Computed values

[r2SCAN meta-GGA] ordered In0.6Ga0.4P0.6As0.4 in Imm2, orthorhombic, -1% (001) biaxial strain: lowest optical phonon frequency at Γ (imaginary shown as negative) = 50.84 cm⁻¹
[PET-OMat-S+D3(BJ) (machine-learned potential)] potassium magnesium copper sulfide KMgCuS2 in P2/c, monoclinic: lowest optical phonon frequency at Γ (imaginary shown as negative) = 16.56 cm⁻¹
[PET-OMAD-S+D3(BJ) (machine-learned potential)] KLuTe2 in R-3m: lowest optical phonon frequency at Γ (imaginary shown as negative) = 89.72 cm⁻¹
[DFT (PBEsol)] ordered Ba1.5Sr0.5N2Br in P1, triclinic, with the lattice vectors of Ba3SrN4I2: lowest optical phonon frequency at Γ (imaginary shown as negative) = 48.57 cm⁻¹
[HSE06 hybrid DFT] Ni-In compound NiIn2 in I4/mcm, tetragonal: lowest optical phonon frequency at Γ (imaginary shown as negative) = 81.36 cm⁻¹
[DFT (PBEsol)] Be-Os-Sn compound BeOsSn in I4mm, tetragonal: lowest optical phonon frequency at Γ (imaginary shown as negative) = 120.6 cm⁻¹
[HSE06 hybrid DFT] FeRh2In in Fm-3m: lowest optical phonon frequency at Γ (imaginary shown as negative) = 185.3 cm⁻¹
[r2SCAN meta-GGA] Al2CO in P-4m2, -1% biaxial strain in the (001) plane: lowest optical phonon frequency at Γ (imaginary shown as negative) = 306.5 cm⁻¹, orientation-averaged phonon thermal conductivity at 300 K = 55.89 W/(m K), in-plane (⊥ c) lattice thermal conductivity at 300 K = 62.92 W/(m K), c-axis phonon thermal conductivity κph at T = 300 K = 41.84 W/(m K), average lattice thermal conductivity of the isotopically pure crystal at 300 K = 56.02 W/(m K)